monoclinic BaHfAs2O8 (C2/m, no. 12) by r2SCAN meta-GGA => density 5.170 g/cm^3, average nearest-neighbor distance 1.800 Å, a-axis lattice constant 8.608 Å, b-axis lattice constant 5.567 Å, c-axis lattice parameter 7.973 Å, conventional-cell β 93.61 deg
CaF2 (Fm-3m), vacancy of Ca next to interstitial H by HSE06 hybrid DFT (remark: v_Ca–H_i(-3) may not be converged) => association energy (energy released on pairing) for Fermi level at the conduction band minimum -0.77 eV
tetragonal ScMg4In5 (P4/mmm, no. 123) by r2SCAN meta-GGA => second-order elastic constant C11 80.0 GPa, second-order elastic constant C12 34.1 GPa, second-order elastic constant C13 41.3 GPa, second-order elastic constant C33 73.7 GPa, second-order elastic constant C44 16.6 GPa, second-order elastic constant C66 29.4 GPa
triclinic C16H14N2O4Zn (P-1, no. 2) by r2SCAN+rVV10 => m*h (∥ [1−11]) 3.4 m_0, hole mass mh at 15 degrees from [10−1] 26 m_0
TiSnTe2 (R-3m) by HSE06 hybrid DFT => calculated bandgap energy 0.00 eV
monoclinic NaBeH3 (P2_1/c, no. 14) by r2SCAN meta-GGA => electric field gradient (EFG) Vzz at sodium nuclei 0.63 ×10²¹ V/m², (Vxx − Vyy)/Vzz at the Na site 0.26, Na quadrupolar coupling magnitude 1.58 MHz, highest-frequency Na NQR line 0.801 MHz, electric field gradient (EFG) Vzz at beryllium nuclei 0.64 ×10²¹ V/m², (Vxx − Vyy)/Vzz at the Be site 0.54
trigonal RbNa(BH4)2 (P3m1, no. 156) by r2SCAN meta-GGA => electron mass m* in the basal (ab) plane 0.69 m_0, electron mass parallel to the c-axis 1.1 m_0
monoclinic La4Bi2AsN2 (C2/m, no. 12) by r2SCAN+rVV10 => compression modulus 38 GPa
tetragonal KNaPrTaO5 (P4/nmm, no. 129), at T = 300 K by r2SCAN meta-GGA => a-axis lattice thermal conductivity 3.1 W m⁻¹ K⁻¹, LTC along the b-axis 3.1 W m⁻¹ K⁻¹, phonon thermal conductivity parallel to c 2.0 W m⁻¹ K⁻¹
rhombohedral SrS2O6 (R3, no. 146) by r2SCAN+rVV10 => electron mass m* in the basal (ab) plane 0.64 m_0, electron mass parallel to the c-axis 4.6 m_0
cubic Mg3CdSe4 (P-43m, no. 215) by r2SCAN+rVV10 => NN Mg–Se separation 2.57 Å, NN Cd–Se separation 2.64 Å
orthorhombic MgTe2O5 (Pbcn, no. 60), at T = 600 K by r2SCAN meta-GGA => lattice contribution to the thermal conductivity 1.6 W m⁻¹ K⁻¹, isotopically pure lattice thermal conductivity 1.6 W m⁻¹ K⁻¹, polycrystalline lattice thermal conductivity (100 nm grain size) 1.4 W m⁻¹ K⁻¹, lattice contribution to the thermal diffusivity 0.59 mm²/s, volumetric specific heat at constant volume 2.64 MJ/(m³ K), Cv-weighted anharmonic phonon linewidth as % of frequency 6.2
K2Y2ZrSe6 (C2/m) by r2SCAN+rVV10 => second-order elastic constant C44 18.2 GPa, second-order elastic constant C55 18.0 GPa, second-order elastic constant C66 30.3 GPa, second-order elastic constant C15 -8.0 GPa, second-order elastic constant C25 6.9 GPa, second-order elastic constant C35 -0.8 GPa
TiNbCr4 (F-43m) by DFT (PBEsol) => electronic DOS in a window of about ±0.2 eV centered on the Fermi energy 0.666 states/eV per atom
monoclinic MnV(PO4)2 (P2_1/m, no. 11) by r2SCAN+U => second-order elastic constant C44 39.8 GPa, second-order elastic constant C55 43.2 GPa, second-order elastic constant C66 33.1 GPa, second-order elastic constant C15 7.6 GPa, second-order elastic constant C25 -6.2 GPa, second-order elastic constant C35 27.2 GPa
cubic MgTiAuPt (F-43m, no. 216) by HISS => electronic DOS in a window of about ±0.2 eV centered on the Fermi energy 0.526 states/eV per atom, mean magnitude of the group velocity on the Fermi surface 6.152 10⁵ m/s
rhombohedral NiCuSn6 (R-3, no. 148), point defect Pd_{Ni}, 1/4 substitution by SOGGA11 => electronic DOS in a window of about ±0.4 eV centered on the Fermi energy 0.439 states/eV per atom
CaCrF4 (I4/mcm) by r2SCAN+U => G 40.1 GPa, E-modulus 104 GPa, Poisson's coefficient ν 0.30, density 3.59 g/cm^3, hydrostatic bulk modulus 83.8 GPa, universal anisotropy index A^U 0.08
tetragonal La4Sb2Te (I-42d, no. 122) by r2SCAN+rVV10 => G 31 GPa, E-modulus 79 GPa
tetragonal TiCoPdZn (P4mm, no. 99) by r2SCAN meta-GGA => occupation n_3d per Zn atom 10, mean energy of the filled zinc 3d states measured from the Fermi level -7.46 eV
hexagonal LuPdIn (P-62m, no. 189) by r2SCAN meta-GGA => compression modulus 102 GPa
orthorhombic GaPoBr (Pnnm, no. 58) by r2SCAN+rVV10 => electron effective mass m* 0.20 m_0
AgCuAs2Se4 (Fmm2) by r2SCAN+rVV10 => ε2^inter(3 eV) 9.3, ε2^inter(5 eV) 8.2
rhombohedral V2Mo2O11 (R-3m, no. 166) by r2SCAN+rVV10 => second-order elastic constant C11 181 GPa, second-order elastic constant C12 89.4 GPa, second-order elastic constant C13 35.2 GPa, second-order elastic constant C33 54.5 GPa, second-order elastic constant C44 24.2 GPa, second-order elastic constant C14 -10.6 GPa